- InTlBi2 (space group I-42d): HSE06 hybrid DFT unit-cell volume (Z = 4) 633.6 Å³
- delta-GaSe (space group P63mc): PBEsol+D3 conventional cell volume 379.8 Å³, number of formula units Z 8
- MgIn2Se4 (magnesium indium selenide) (space group P-42m, no. 111): r2SCAN-L volume of the conventional unit cell 200.0 Å³, number of atoms in the cell 7
- ordered Mo0.75W0.25 (space group Fm-3m, no. 225): PET-OMAD-S (machine-learned potential) cell volume V 246.8 Å³, number of atoms in the cell 16
- FeVF6 (space group P2/c, no. 13): r2SCAN+rVV10 cell volume 191.2 Å³, number of formula units Z 2
- Ce2AuP3 (space group Pnma, no. 62): r2SCAN meta-GGA cell volume 525.4 Å³, number of formula units Z 4
- Li2O (space group Fm-3m): optB88-vdW cell volume (12 atoms) 98.61 Å³
- Fe5Si2B (space group I4/mcm, no. 140): r2SCAN meta-GGA unit-cell volume (Z = 4) 335.7 Å³, volume per atom 10.49 Å³